At the PBE0 level, In-site Mg paired with O-site N in bixbyite indium oxide (space group Ia-3, No. 206) (remark: the host may rearrange around Mg_In–N_O(+4)) shows a (4+/2+) transition level above the valence band of 1.38 eV. According to r2SCAN with HSE06 band edges, the Lu vacancy in scheelite lutetium niobate (space group I4_1/a, No. 88) (remark: further charges may be stable) has a (−/3−) transition level above the valence band of 1.27 eV and a (−/3−) transition level below the conduction band of 4.08 eV. According to HSE06, Si-site Ge paired with antisite Si on the N sublattice in β-silicon nitride (remark: some electrons of Ge_Si–Si_N(-3) may be the host's own; Ge_Si–Si_N can rearrange into a lower defect) has a (−/3−) transition level above the valence band of 5.44 eV and a (−/3−) transition level below the conduction band of 0.34 eV. At the r2SCAN with HSE06 band edges level, Se-site N in Cu2HgSiSe3S (space group Cm, No. 8) (4b (0.13, 0.22, 0.75)) shows a (0/−) acceptor level above the valence band of 0.05 eV and a (0/−) acceptor level below the conduction band of 1.03 eV. According to HSE06, Zn on N's site in Ba2ZnN2 (space group I4/mmm) has a (3+/2+) triple donor level above the valence band of 0.57 eV, a (3+/2+) triple donor level below the conduction band of 0.70 eV, a (2+/+) double donor level above the valence band of 0.83 eV and a (2+/+) double donor level below the conduction band of 0.45 eV. At the r2SCAN with HSE06 band edges level, S-site N in Bi3In5S12 (space group C2/m, No. 12) (lattice site 4i, frac. coords [0.19, 0, 0.35]) (remark: further charges may be stable) shows a (3+/2+) triple donor level above the valence band of 0.77 eV, a (3+/2+) triple donor level below the conduction band of 1.32 eV, a (2+/−) transition level above the valence band of 0.78 eV and a (2+/−) transition level below the conduction band of 1.32 eV. According to HSE06, antisite Te on the Bi sublattice in BiSbTe3 (space group P2/m, No. 10) has a (+/−) transition level above the valence band of 0.36 eV and a (+/−) transition level below the conduction band of 0.28 eV. According to DD-RSH-CAM, interstitial H in cristobalite-type boron arsenate has a (+/−) transition level above the valence band of 6.26 eV and a (+/−) transition level below the conduction band of 3.28 eV. At the r2SCAN with HSE06 band edges level, the N self-interstitial in La(CN2)Cl (space group P2_1/m, No. 11) (remark: further charges may be stable) shows a (3+/2+) triple donor level above the valence band of 0.47 eV, a (3+/2+) triple donor level below the conduction band of 4.19 eV, a (2+/0) transition level above the valence band of 1.22 eV, a (2+/0) transition level below the conduction band of 3.44 eV, a (0/−) acceptor level above the valence band of 1.96 eV and a (0/−) acceptor level below the conduction band of 2.70 eV. According to DD-RSH-CAM, the Be vacancy in BeSnAsP (space group I2_12_12_1, No. 24) has a (2+/+) double donor level above the valence band of 0.33 eV, a (2+/+) double donor level below the conduction band of 1.07 eV, a (−/2−) double acceptor level above the valence band of 0.63 eV and a (−/2−) double acceptor level below the conduction band of 0.77 eV. According to HSE06, Si-site B in silicon oxide phosphate (space group R-3, No. 148) (6c (0, 0, 0.43)) (remark: further charges may be stable) has a (0/−) acceptor level above the valence band of 0.78 eV and a (0/−) acceptor level below the conduction band of 7.06 eV. At the r2SCAN with HSE06 band edges level, Nb-site Ni in Cu6TaNbSe8 (space group F-43m, No. 216) shows a (+/0) donor level above the valence band of 0.56 eV, a (+/0) donor level below the conduction band of 1.74 eV, a (0/−) acceptor level above the valence band of 1.31 eV, a (0/−) acceptor level below the conduction band of 0.99 eV, a (−/2−) double acceptor level above the valence band of 1.98 eV and a (−/2−) double acceptor level below the conduction band of 0.32 eV. At the r2SCAN with HSE06 band edges level, the O vacancy in zircon-type yttrium arsenate (remark: further charges may be stable) shows a (2+/+) double donor level above the valence band of 1.73 eV, a (2+/+) double donor level below the conduction band of 4.39 eV, a (+/0) donor level above the valence band of 1.81 eV and a (+/0) donor level below the conduction band of 4.30 eV. At the HSE06 level, Cd-site Li in CdZn4Te4Se (space group Imm2, No. 44) shows a (0/−) acceptor level above the valence band of 0.04 eV and a (0/−) acceptor level below the conduction band of 1.98 eV. At the HSE06 level, the Y vacancy in half-Heusler YPdSb (space group F-43m, No. 216) shows a (0/−) acceptor level above the valence band of 0.01 eV, a (0/−) acceptor level below the conduction band of 0.42 eV, a (−/2−) double acceptor level above the valence band of 0.06 eV, a (−/2−) double acceptor level below the conduction band of 0.38 eV, a (2−/3−) triple acceptor level above the valence band of 0.13 eV and a (2−/3−) triple acceptor level below the conduction band of 0.30 eV. At the r2SCAN with HSE06 band edges level, Hf on Sc's site in ScF3 (space group Pm-3m) (remark: further charges may be stable) shows a (+/0) donor level above the valence band of 7.48 eV and a (+/0) donor level below the conduction band of 1.32 eV.